r2SCAN+rVV10 run on YbYI₅ in P3̄, No. 147 finished: volume = 40.9 Å³/atom
PET-OMat-S (machine-learned potential) run on Mn₄Pt₂CuAg in C222, No. 21, biaxial ε_∥ = +1%, (001) plane finished: volume = 15.1 Å³/atom
HSE06 run on CaZnP in C2/m, No. 12, ε_[010] = +2%, uniaxial finished: volume = 21.6 Å³/atom
r2SCAN run on La2IrCuAs2O2 in P-4m2 finished: volume = 18.2 Å³/atom